Simulation summary

Within DFT-PBEsol, Y2FeAu [P4/mmm] (-1.5% biaxial strain in the (001) plane) (remark: doubtful) is found to have a density of states within about 0.2 eV of the Fermi level of 0.641 states/eV per atom, a mean Fermi velocity of 4.233 10⁵ m/s, a largest spin moment on one atom of 0.100 μB, an energy relative to the unstrained cell of -1.892 meV/atom and a spin polarisation near the Fermi level of -24.07 %.
NaTi(CN2)2 [R-3m] (double counting: fixed, bands: r2scan, kelvin: 600) was studied in r²SCAN+DMFT at 600 K with a fixed double counting, where its magnetic ions' share of the states at the poorer edge of the gap by DMFT, taken as 0 if there is no gap or a wide band sets it equals 0.00 %.
Hf2GeN [P63/mmc] was studied in r²SCAN+rVV10, where its volume equals 15 Å³/atom.
Within r²SCAN+rVV10, AgMg2GaTe4 [I-42m] is found to have a distance to the next valence band of 0.03 eV.
TiV2Cr [P4/mmm] was studied in DFT-r2SCAN, where its net magnetic moment equals 0.4 μB/atom.
Within r²SCAN shifted to the HSE06 gap, NaGaP [C2/m] is found to have a refractive index at 589 nm (nearly perpendicular to the ab plane) of 3.12, a refractive index at 589 nm (along b) of 3.47 and a refractive index at 589 nm (at 4° from a) of 3.72.
Within r²SCAN+rVV10, P-3m1 Ni2In3(0001) on P31c Si3N4(10-10) (remark: this method failed a lab check: work of separation) is found to have a work of separation of 1.85 J/m².
Within DFT-r2SCAN, YSc6Hf2 [P-6m2] is found to have a magnetisation of 0.036 T and a spin polarisation at Fermi level of 4 %.
Within DFT-r2SCAN, La9Sn3N2 [P-3m1] is found to have a bulk modulus of 54 GPa.
Within r²SCAN+rVV10, the V8N (110)/NiAl (110) interface is found to have a work of separation of 3.63 J/m², a shortest distance across of 2.30 Å and a contact potential of -0.89 eV.
Within r²SCAN+U and HSE06, CoGa2F9 [C2/m] is found to have a highest polar longitudinal frequency of 707 cm-1.
Within r²SCAN+rVV10, ordered AlSb0.5P0.5 [P-4m2] (T = 600 K) is found to have a lattice thermal conductivity within one 100 nm grain (a) of 11 W/(m K), a lattice thermal conductivity within one 100 nm grain (b) of 11 W/(m K) and a lattice thermal conductivity within one 100 nm grain (c) of 6.1 W/(m K).